First-principles data

r²SCAN+U+rVV10 shifted to the HSE06 gap run on NaIn3Cr2Cl9 (C2/m, no. 12) finished: refractive index at long wavelengths = 2.75, electronic permittivity = 7.58, refractive index at 589 nm = 1.90, birefringence at long wavelengths = 1.290, birefringence at 589 nm = 0.938, onset of direct absorption at 1 per μm = 0.54 eV
r²SCAN shifted to the HSE06 gap run on MgThN2 (Pnma, no. 62) finished: refractive index at long wavelengths = 2.72, electronic permittivity = 7.42, refractive index at 589 nm = 2.98, birefringence at long wavelengths = 0.082, birefringence at 589 nm = 0.245, onset of direct absorption at 1 per μm = 2.09 eV
r²SCAN+rVV10 shifted to the HSE06 gap run on elpasolite Cs2AgScBr6 finished: refractive index at long wavelengths = 1.90, electronic permittivity = 3.60, refractive index at 589 nm = 1.95, Abbe number = 23, onset of direct absorption at 1 per μm = 4.30 eV, theoretical onset above band gap = 0.17 eV
r²SCAN+rVV10 shifted to the HSE06 gap run on C11H17N5S2 (P-1, no. 2) finished: refractive index at long wavelengths = 1.86, electronic permittivity = 3.45, refractive index at 589 nm = 1.97, birefringence at long wavelengths = 0.495, birefringence at 589 nm = 0.687, onset of direct absorption at 1 per μm = 3.17 eV
r²SCAN+rVV10 shifted to the HSE06 gap run on Sr3GeSe4 (Pmm2) finished: refractive index at long wavelengths = 2.60, electronic permittivity = 6.74, refractive index at 589 nm = 2.77, birefringence at long wavelengths = 0.247, birefringence at 589 nm = 0.494, onset of direct absorption at 1 per μm = 1.75 eV
r²SCAN+rVV10 shifted to the HSE06 gap run on Ca2SiSe4 (P21/m, no. 11) finished: refractive index at long wavelengths = 2.40, electronic permittivity = 5.76, refractive index at 589 nm = 2.53, birefringence at long wavelengths = 0.048, birefringence at 589 nm = 0.046, Abbe number = 14
r²SCAN shifted to the HSE06 gap run on Cs2MgH4 (I4/mmm) finished: refractive index at long wavelengths = 1.82, electronic permittivity = 3.32, refractive index at 589 nm = 1.88, birefringence at long wavelengths = 0.015, birefringence at 589 nm = 0.016, Abbe number = 21
r²SCAN+U+rVV10 shifted to the HSE06 gap run on CsCo2PuBr8 (R-3) finished: refractive index at long wavelengths = 1.81, electronic permittivity = 3.26, refractive index at 589 nm = 1.84, birefringence at long wavelengths = 0.030, birefringence at 589 nm = 0.036, Abbe number = 32